{"formula": "Si-Y-Al-O-N glass (cation ratio Si:Y:Al = 79:15:6, N/(N+O) = 0.3)", "xc": "HSE06 hybrid DFT", "remark": "a learned potential made the glass", "calculated band gap including tail states [eV]": 4.640}
{"formula": "amorphous Si82Y13Sc5 oxynitride with 38% N", "xc": "r2SCAN meta-GGA", "remark": "a learned potential made the glass", "calculated band gap including tail states [eV]": 3.403}